Task: estimate the DFT (r2SCAN) result for Sc2Se3 (space group Fddd, no. 70).
Answer: unit cell volume 1939 Å³, number of formula units Z 16 and volume per atom 24.24 Å³

Task: estimate the GFN1-xTB (tight binding) result for IrCo3Si4 (space group R3, no. 146).
Answer: unit cell volume (hexagonal axes, Z = 3) 296.5 Å³